Computed values

Formula, Symmetry, Functional, Result
C14H6K2O18Tb2, P-1, r2SCAN+rVV10, C45 -2.0 GPa; C46 6.7 GPa; C56 3.6 GPa
InAlCr2O6, R3, r2SCAN+U, C11 383 GPa; C12 167 GPa; C13 146 GPa; C33 331 GPa; C44 119 GPa; C14 -1.2 GPa
triclinic C₁₆H₁₂AgClN₂O₄S, "P-1, #2", r2SCAN+rVV10, C11 21.0 GPa; C12 5.9 GPa; C13 13.3 GPa; C22 22.7 GPa; C23 11.3 GPa; C33 21.2 GPa
triclinic C₁₅H₁₁NOS₂, "P-1, #2", r2SCAN+rVV10, C24 9.1 GPa; C25 -1.0 GPa; C26 -2.1 GPa; C34 0.0 GPa; C35 0.0 GPa; C36 0.4 GPa
orthorhombic sodium indium fluoride (Na₂InF₅), "Cmcm, #63", DFT (r2SCAN), C11 103 GPa; C12 27.4 GPa; C13 26.9 GPa; C22 55.0 GPa; C23 22.2 GPa; C33 68.3 GPa
orthorhombic V₄Ge₂C, "Pbam, #55", DFT (r2SCAN), C44 92.1 GPa; C55 134 GPa; C66 142 GPa
LaFeCN, P4/nmm, DFT (r2SCAN), C11 255 GPa; C12 189 GPa; C13 70.4 GPa; C33 309 GPa; C44 73.0 GPa; C66 153 GPa
triclinic Pr₁₀C₄Br₁₅, "P-1, #2", r2SCAN+rVV10, C45 -3.9 GPa; C46 1.6 GPa; C56 -3.0 GPa